{"compound": "P63/mmc V2AlC(0001) on P4mm PbTiO3(100)", "method": "r2SCAN+rVV10", "shortest interfacial contact distance [Å]": 2.02, "interface dipole [eV]": 1.43}